(110) CrHfN$_3$Ti surface (space group I4mm, #107), 6.5 Å film / LDA / workfunction 3.1 eV
NbS$_2$ (niobium(IV) sulfide), two-dimensional (2D) nanosheet, two layers, parallel, S over a hollow / LDA / workfunction 6.3 eV
(010) ordered MoGe$_{0.5}$Si$_{1.5}$ surface (space group Amm2, #38), 6.8 Å film / PW91 / workfunction 4.4 eV
hcp Cd (space group P63/mmc), (10-11) surface, 11.9 Å film / LDA (remark: doubtful: the cells may differ in a second way, such as a distortion that only some of them made, so their differences needn't come from the stated change) / workfunction 4.2 eV [observed: Cd (P63/mmc): work function 4.1 eV (average value)]
WMo3 (space group R-3m), (0001) surface, 3.7 Å film / LDA / workfunction 3.9 eV
(111) L12 Ag$_3$Au surface, 4.8 Å film / PBE+D4 / workfunction 4.9 eV
(110) MoNW surface (space group I4$_1$md, #109), 7.5 Å film / PBEsol / workfunction 4.4 eV
Zn2PI, neutral I vacancy in a sheet, 36-atom cell / PBE+D3 / workfunction 4.8 eV
(001) GeIrLa surface (space group P4/nmm, #129) / r2SCAN / workfunction 2.2 eV
(101) AgGeSr surface (space group Pnma, #62) / PBE / workfunction 2.6 eV
FeS (iron monosulfide), two-dimensional (2D) nanosheet / HSE06 (remark: doubtful: this k-mesh is coarse for a metal) / workfunction 4.9 eV
Ra2Pt (space group Fm-3m), (111) surface / r2SCAN+rVV10 / workfunction 2.5 eV